Compound & Space group & Theory & Result \\
\hline
CaCu$_2$Si & P6$_3$/mmc & r2SCAN+rVV10 & unit cell volume 140.2 Å³; number of atoms in the cell 8 \\
Ti$_4$S$_3$Se$_3$Te$_2$ & P3m1 & r2SCAN+rVV10 & unit cell volume 272.6 Å³; number of atoms in the cell 12 \\
TiSn$_2$O$_6$ & P4$_2$/mnm & r2SCAN+U & unit cell volume 207.9 Å³; number of formula units Z 2 \\
ZnO & P3m1 & PBEsol & conventional cell volume (20 atoms) 235.3 Å³ \\
La5Pd & Cmmm & r²SCAN & conventional cell volume (Z = 2) 401.0 Å³ \\
Ti$_5$Sb & P$\bar{6}$2m & r²SCAN & unit cell volume 106.3 Å³; number of formula units Z 1 \\
AlBAs$_2$ & P$\bar{4}$m2 & PET-OMAD-S (machine-learned potential) & unit cell volume 72.18 Å³; number of formula units Z 1 \\
Bi$_2$SbTe$_4$ & Imma & r²SCAN & unit-cell volume (Z = 4) 992.0 Å³ \\
TaNbAsSb & Pmm2 & vdW-DF3-opt1 & unit cell volume 153.4 Å³; number of formula units Z 2 \\
L11 PdAg & R-3m & MACE-MPA-0 (machine-learned potential) & cell volume V (hexagonal axes) 98.99 Å³; number of atoms in the cell 6 \\
Ca$_2$IrPdN$_2$ & Pmmm & r²SCAN & unit-cell volume (Z = 1) 100.4 Å³ \\
A15 Mo3Ge & Pm-3n & PET-OMAD-S (machine-learned potential) & unit cell volume 118.0 Å³; number of atoms in the cell 8 \\
LuSi$_2$TaO$_8$ & I$\bar{4}$ & MACE-MPA-0 (machine-learned potential) & cell volume V (24 atoms) 239.8 Å³ \\
CaNb$_4$O$_6$ & P4/mmm & r²SCAN & unit cell volume 138.8 Å³; number of formula units Z 1 \\
Ge$_2$O & P$\bar{3}$m1 & r²SCAN & unit cell volume (3 atoms) 44.80 Å³; volume per atom 14.93 Å³ \\
MnAu$_6$Al & I4/mmm & r²SCAN & volume of the unit cell 269.1 Å³; number of formula units Z 2 \\
K$_2$ICl & P4/mmm & PET-OMAD-S (machine-learned potential) & cell volume V 149.8 Å³; number of formula units Z 1 \\
ZrW$_2$B$_4$ & Immm & r²SCAN & unit-cell volume (Z = 2) 143.4 Å³; volume per atom 10.24 Å³ \\
Os$_3$Sn$_7$ & Im$\bar{3}$m & r²SCAN & volume of the conventional unit cell 838.4 Å³; number of formula units Z 4; volume per atom 20.96 Å³ \\
Al5P3AsSb & R3m & GFN1-xTB (tight binding) & volume of the conventional unit cell (hexagonal axes) 662.0 Å³; number of formula units Z 3 \\
Pb$_2$Zn$_4$SSe$_5$ & P3m1 & r²SCAN & volume of the unit cell 316.6 Å³; number of formula units Z 1 \\
ZnCu7 & Fm-3m & PBEsol & volume of the conventional unit cell 369.3 Å³; number of atoms in the cell 32; volume per atom 11.54 Å³ \\
AgPdO$_3$ & Im$\bar{3}$ & r²SCAN & unit cell volume (Z = 8) 445.6 Å³; volume per atom 11.14 Å³ \\
LaRhGe3 & I4mm & PET-OMat-S (machine-learned potential) & unit-cell volume (Z = 2) 202.7 Å³; volume per atom 20.27 Å³ \\